Calculated properties

We ran r²SCAN on CsLaNb2O7 in P4/mmm and found that its Frohlich coupling strength for holes is 6.87 and its average energy of the polar longitudinal-optic modes is 57 meV.